{"formula": "Hf5N6Ti", "sg": "P2/m", "xc": "PET-OMat-S (machine-learned potential)", "volume of the conventional unit cell (Z = 1) [Å³]": 136.4}
{"formula": "P2Se3TeY6", "sg": "C2/m", "xc": "r²SCAN", "unit cell volume [Å³]": 589.7, "number of formula units Z": 2}
{"formula": "BiO4Pt", "sg": "P-1", "xc": "r²SCAN+rVV10", "unit cell volume [Å³]": 541.4, "number of atoms in the cell": 42}
{"formula": "RbCdSbBr6", "sg": "P312", "xc": "PET-OMat-S (machine-learned potential)", "unit cell volume [Å³]": 359.9, "number of formula units Z": 1}
{"formula": "γ′-Ni3Al", "sg": "Pm-3m", "xc": "r²SCAN", "volume of the conventional unit cell [Å³]": 43.83, "number of atoms in the cell": 4}
{"formula": "AgBaIn2Ir", "sg": "P4/mmm", "xc": "r²SCAN", "conventional cell volume [Å³]": 140.6, "number of formula units Z": 1, "volume per atom [Å³]": 28.11}
{"formula": "Ga3Al3O6N2", "sg": "R-3m", "xc": "r²SCAN", "volume of the conventional unit cell (hexagonal axes, 42 atoms) [Å³]": 408.7}
{"formula": "Ca4SbAsO", "sg": "I4mm", "xc": "r²SCAN+rVV10", "unit-cell volume (14 atoms) [Å³]": 336.1}
{"formula": "HgTe", "sg": "P6422", "xc": "PBEsol", "cell volume [Å³]": 184.6, "number of atoms in the cell": 6}
{"formula": "F3HgMg", "sg": "Pm-3m", "xc": "MACE-MPA-0 (machine-learned potential)", "unit-cell volume (5 atoms) [Å³]": 65.95}
{"formula": "C3Hf2W", "sg": "I4/mmm", "xc": "PBEsol", "volume of the conventional unit cell (Z = 2) [Å³]": 137.1}
{"formula": "CdPbSe2", "sg": "P-4m2", "xc": "MACE-MPA-0 (machine-learned potential)", "unit cell volume [Å³]": 141.9, "number of atoms in the cell": 4}
{"formula": "CuGaY2", "sg": "P4/mmm", "xc": "PBEsol", "volume of the unit cell (Z = 1) [Å³]": 84.40}
{"formula": "Cd2Hg2MgS5", "sg": "R3m", "xc": "PBEsol", "unit cell volume (hexagonal axes) [Å³]": 738.5, "number of formula units Z": 3}
{"formula": "Mg4WTe3O16", "sg": "C2", "xc": "PBEsol", "unit cell volume (48 atoms) [Å³]": 530.6}
{"formula": "chalcopyrite AgInSe2", "sg": "I-42d", "xc": "PBE", "volume of the unit cell (Z = 4) [Å³]": 463.2, "volume per atom [Å³]": 28.95}